Computed values

HfCr$_{4}$Zn$_{3}$ in P4/mmm, #123 by PET-OMat-S (machine-learned potential) (remark: not the ground state) -> E$_{form}$ 0.3 eV/atom
Rb4HgS3 in Cc by r2SCAN+rVV10 -> E$_{form}$ -1.1 eV/atom